Task: estimate the DFT (r2SCAN) result for Sr2WN3 [P-1] (temperature: 600 K).
Answer: cubic anharmonic force as a percentage of the harmonic force at classical thermal displacements 21, % of heat-carrying phonon scattering from 4ph processes 14 and percentage of lattice thermal conductivity from wave-like tunnelling 19